DFT results

AuRb<sub>3</sub>Ge<sub>4</sub> (#59); r²SCAN; mean phonon frequency (Rb) 63 cm-1; mean phonon frequency (Au) 72 cm-1; mean phonon frequency (Ge) 141 cm-1
neodymium triperchlorate (#176); r²SCAN; mean phonon frequency (Nd) 127 cm-1; mean phonon frequency (Cl) 668 cm-1; mean phonon frequency (O) 492 cm-1
antifluorite dilithium sulfide (#225); r²SCAN; mean phonon frequency (Li) 344 cm-1; mean phonon frequency (S) 215 cm-1
barium gallate (#36); r²SCAN; mean phonon frequency (Ba) 99 cm-1; mean phonon frequency (Ga) 255 cm-1; mean phonon frequency (O) 431 cm-1
orthorhombic TiNiSi (Pnma); r²SCAN; mean phonon frequency 272 cm-1; Debye temperature of the mean phonon frequency 521 K; widest phonon gap 77 cm-1; zero point energy 50.5 meV/atom; isochoric specific heat at 298 K 0.477 J/(g K)
cesium metaperiodate (#62); r²SCAN; mean phonon frequency (Cs) 57 cm-1; mean phonon frequency (I) 223 cm-1; mean phonon frequency (O) 381 cm-1
Ca<sub>5</sub>Si<sub>3</sub> (#140); r²SCAN; mean phonon frequency 178 cm-1; Debye temperature of the mean phonon frequency 341 K; widest phonon gap 119 cm-1; zero point energy 33.1 meV/atom; isochoric specific heat at 298 K 0.655 J/(g K)
CuBiO<sub>3</sub> (#14); r²SCAN; mean phonon frequency (Bi) 102 cm-1; mean phonon frequency (Cu) 277 cm-1; mean phonon frequency (O) 414 cm-1
In<sub>4</sub>ZnP<sub>4</sub>S (#160); r2SCAN+rVV10; mean phonon frequency (Zn) 122 cm-1; mean phonon frequency (In) 124 cm-1; mean phonon frequency (P) 301 cm-1; mean phonon frequency (S) 227 cm-1
Cd(CH<sub>4</sub>N<sub>2</sub>S)<sub>2</sub>(SCN)<sub>2</sub>·2H<sub>2</sub>O (#2); r2SCAN+rVV10; mean phonon frequency (Cd) 95 cm-1; mean phonon frequency (C) 828 cm-1; mean phonon frequency (O) 327 cm-1; mean phonon frequency (N) 616 cm-1; mean phonon frequency (H) 1688 cm-1; mean phonon frequency (S) 245 cm-1
NaAuS<sub>2</sub>O<sub>8</sub> (#14); r²SCAN; mean phonon frequency (Na) 141 cm-1; mean phonon frequency (Au) 145 cm-1; mean phonon frequency (S) 664 cm-1; mean phonon frequency (O) 515 cm-1
Ga<sub>6</sub>Ca<sub>5</sub>O<sub>14</sub> (#36); r²SCAN; mean phonon frequency (Ca) 214 cm-1; mean phonon frequency (Ga) 253 cm-1; mean phonon frequency (O) 439 cm-1
clinopyroxene magnesium metagermanate; r²SCAN; mean phonon frequency (Mg) 324 cm-1; mean phonon frequency (Ge) 300 cm-1; mean phonon frequency (O) 491 cm-1
AsPO<sub>4</sub> (#62); r2SCAN+rVV10; mean phonon frequency (As) 223 cm-1; mean phonon frequency (P) 630 cm-1; mean phonon frequency (O) 516 cm-1